Crystal & Theory & Remark & p-type Schottky barrier height [eV] \\
\hline
crystalline W3ZrN4 on amorphous Al2O3 with 2 O/nm² between them & r2SCAN with HSE06 band edges & a learned potential made the glass; doubtful & 3.141 \\